Computed values

Ba₃Te₄O₁₁ in P1̄ (at 300 K) was studied in r2SCAN meta-GGA, where its median free path (heat carriers) equals 13 nm, its median speed (heat carriers) equals 1.6 km/s and its median lifetime (heat carriers) equals 6.0 ps.

BaBe₂N₂ in I4/mcm (at 300 K) was studied in r2SCAN meta-GGA, where its median free path (heat carriers) equals 17 nm, its median speed (heat carriers) equals 5.0 km/s and its median lifetime (heat carriers) equals 3.2 ps.

Within r²SCAN+U+rVV10, CdI2-type TiCl₂ (at 300 K) is found to have a median free path (heat carriers) of 28 nm, a median speed (heat carriers) of 2.5 km/s and a median lifetime (heat carriers) of 9.2 ps.

ordered CdSe₀.₂₅S₀.₇₅ in Pmn2₁ (at 300 K) was studied in r²SCAN+rVV10, where its median free path (heat carriers) equals 160 nm, its median speed (heat carriers) equals 1.7 km/s and its median lifetime (heat carriers) equals 92 ps.

CaSnB₂S₆ in R3̄ (at 600 K) was studied in r2SCAN meta-GGA, where its median free path (heat carriers) equals 16 nm, its median speed (heat carriers) equals 2.7 km/s and its median lifetime (heat carriers) equals 5.2 ps.

BiCuO₃ in P2₁/c (at 300 K) was studied in r2SCAN meta-GGA, where its median free path (heat carriers) equals 27 nm, its median speed (heat carriers) equals 1.7 km/s and its median lifetime (heat carriers) equals 15 ps.

Within r2SCAN meta-GGA, Ba₃SrMg₄F₁₆ in Cm (at 300 K) is found to have a median free path (heat carriers) of 8.9 nm, a median speed (heat carriers) of 2.4 km/s and a median lifetime (heat carriers) of 3.1 ps.

Within r²SCAN+rVV10, EuIBr in Pnma (at 300 K) is found to have a median free path (heat carriers) of 7.6 nm, a median speed (heat carriers) of 1.6 km/s and a median lifetime (heat carriers) of 4.3 ps.